Calculated properties

## Ga2AsBi in I-42d
AM05 results
unit cell volume (16 atoms): 439.8 Å³
volume per atom: 27.49 Å³

## bcc chromium
AM05 results
unit cell volume (2 atoms): 22.27 Å³

## Cd2SSe in R3m
DFT-PBE results
unit cell volume (hexagonal axes, 12 atoms): 334.9 Å³

## Ce6CoSn2 in P-62m, no. 189
PET-OMat-S (machine-learned potential) results
unit cell volume (Z = 1): 239.2 Å³
volume per atom: 26.57 Å³

## monoclinic fergusonite lutetium niobate
CHGNet 0.3.0+D3(BJ) (machine-learned potential) results
unit cell volume (24 atoms): 284.8 Å³
volume per atom: 11.86 Å³

## Pt3Pd2 in C2/m, no. 12
DFT-PBEsol results
unit cell volume (Z = 2): 147.8 Å³

## BePb3S4 in P-43m, no. 215
DFT-PBEsol results
unit cell volume: 224.3 Å³
number of atoms in the cell: 8
volume per atom: 28.04 Å³

## Mn2InTaO6 in R3
r2SCAN+U results
unit cell volume (hexagonal axes, Z = 3): 357.6 Å³

## Ba2SrHf3O9 in P-3m1, no. 164
SevenNet-l3i5 (machine-learned potential) results
unit cell volume (Z = 1): 219.5 Å³

## SnGe3Br8 in P-6m2, no. 187
rev-vdW-DF2 results
unit cell volume: 392.9 Å³
number of formula units Z: 1

## In3GaO6 in R-3, no. 148
DFT-HSE06 results
unit cell volume (hexagonal axes): 729.0 Å³
number of formula units Z: 6

## CuTi2As3 in P-4m2, no. 115
WC results
unit cell volume: 94.60 Å³
number of formula units Z: 1
volume per atom: 15.77 Å³

## cubic aluminum nitride in F-43m, no. 216
PET-OMat-S+D3(BJ) (machine-learned potential) results
unit cell volume (Z = 4): 83.50 Å³

## HfFePd6 in P4/mmm
PET-OMat-S (machine-learned potential) results
remark: not the ground state
unit cell volume (16 atoms): 246.7 Å³

## MgHgF4 in Cmmm, no. 65
SevenNet-l3i5 (machine-learned potential) results
unit cell volume: 171.7 Å³
number of formula units Z: 2
volume per atom: 14.31 Å³

## BaCaLa2Ir in P4/mmm, no. 123
optB88-vdW results
unit cell volume (5 atoms): 186.1 Å³

## HfZr2C2 in R-3m
DFT-PBEsol results
unit cell volume (hexagonal axes, Z = 3): 225.0 Å³

## rubidium nickel chloride in P63/mmc, no. 194
MACE-MPA-0+D3(BJ) (machine-learned potential) results
remark: not the ground state
unit cell volume: 249.2 Å³
number of formula units Z: 2
volume per atom: 24.92 Å³

## laitakarite (Bi4Se3) in R-3m, no. 166
DFT-PBE results
unit cell volume (hexagonal axes): 668.6 Å³
number of formula units Z: 3
volume per atom: 31.84 Å³

## SrCaWMoO8 in I-4, no. 82
PET-OMat-S (machine-learned potential) results
unit cell volume: 345.1 Å³
number of atoms in the cell: 24

## MgCu2 in P6/mmm, no. 191
DFT-r2SCAN results
unit cell volume (Z = 1): 42.11 Å³

## lead manganese tungstate in C2/m, no. 12
CHGNet 0.3.0 (machine-learned potential) results
unit cell volume (20 atoms): 276.3 Å³

## Ta6CN2 in P-31m, no. 162
r2SCAN+rVV10 results
unit cell volume: 120.7 Å³
number of atoms in the cell: 9

## Rb2Na4Co2O5 in P42/mnm
r2SCAN+U results
unit cell volume: 420.2 Å³
number of atoms in the cell: 26
volume per atom: 16.16 Å³